Calculated properties

At the r2SCAN level, amorphous Nb78Ge22 (remark: a learned potential made the glass) shows a material density of 8.27 g/cc.
According to r²SCAN+rVV10, AlSn2Se5F in C2/m has a D_calc of 5.09 g/cc, a formation energy ΔE_cp relative to the most competing phases of 29 meV atom⁻¹, a cohesive energy of the solid of 3.82 eV per atom and a N(E_F) of 0.05 per eV per atom.
At the r2SCAN level, Hf3Te2Se in R32 shows a D_calc of 10.88 g/cc, a mean nearest-neighbour distance of 2.823 angstrom, a lattice constant a of 6.370 angstrom, a unit-cell parameter c of 11.33 angstrom and an avg. NN distance at the Hf site (6 neighbors) of 2.843 angstrom.
According to r2SCAN, titanite-type TaAlCaO5 has a D_calc of 5.41 g/cc, a formation energy ΔE_cp relative to the most competing phases of 6 meV atom⁻¹ and a cohesive energy of the solid of 6.80 eV per atom.
At the r2SCAN level, melt-quenched amorphous FeZrBP (atomic ratio Fe:Zr:B:P = 56:15:20:9) (remark: a learned potential made the glass) shows a material density of 6.829 g/cc and a per-atom formation energy of -0.198 eV per atom.
According to r2SCAN, ordered In0.4Al0.6As0.2P0.8 in R3m has a D_calc of 3.679 g/cc, a mean nearest-neighbour distance of 2.424 angstrom, a lattice constant a of 4.014 angstrom, a unit-cell parameter c of 49.43 angstrom and an avg. NN distance at the P site (4 neighbors) of 2.451 angstrom.
At the r²SCAN+rVV10 level, ScB3S6 in P21/c shows a D_calc of 2.60 g/cc, a formation energy ΔE_cp relative to the most competing phases of 15 meV atom⁻¹ and a cohesive energy of the solid of 5.06 eV per atom.
According to r²SCAN+rVV10, glassy Zn–Al–In–O (20.3 at.% Zn, 15.9 at.% Al, 7.9 at.% In and 55.9 at.% O) (remark: a learned potential made the glass) has a material density of 4.987 g/cc, an E of 112.602 GPa, a mean number of nearest neighbours around a cation of 4.560, an average bond length of 1.959 angstrom and a per-atom formation energy of -2.246 eV per atom.
According to r²SCAN+rVV10, glassy Sn–Zr–O (26.7 at.% Sn, 6.7 at.% Zr and 66.7 at.% O) (remark: a learned potential made the glass) has a material density of 6.284 g/cc, an E of 125.512 GPa, a mean number of nearest neighbours around a cation of 5.941, an average bond length of 2.083 angstrom and a per-atom formation energy of -2.107 eV per atom.
According to r²SCAN+rVV10, InBiTe2 in R-3m has a D_calc of 7.28 g/cc, a formation energy ΔE_cp relative to the most competing phases of 43 meV atom⁻¹, a cohesive energy of the solid of 2.82 eV per atom and a N(E_F) of 0.02 per eV per atom.
At the r2SCAN level, Ta4C5 in I4/m shows a D_calc of 11.96 g/cc, a mean nearest-neighbour distance of 2.154 angstrom, a lattice constant a of 7.053 angstrom, a unit-cell parameter c of 4.374 angstrom and a d_avg (C site to first-shell neighbours) of 2.205 angstrom.
According to r²SCAN+rVV10, glassy Ta–Sr–Hf–O (12.7 at.% Ta, 12.4 at.% Sr, 10.2 at.% Hf and 64.7 at.% O) (remark: a learned potential made the glass) has a material density of 7.028 g/cc, an E of 79.7 GPa, a mean number of nearest neighbours around a cation of 6.16, an average bond length of 2.239 angstrom and a per-atom formation energy of -3.37 eV per atom.